{"compound": "zinc mercury sulfide Zn₃HgS₄", "space_group": "P4̄3m", "method": "Stillinger-Weber (force field)", "unit cell volume (8 atoms) [Å³]": 169.3}
{"compound": "Mg2AgInTe4", "space_group": "I-42m", "method": "DFT-HSE06", "conventional cell volume (Z = 2) [Å³]": 543.2, "volume per atom [Å³]": 33.95}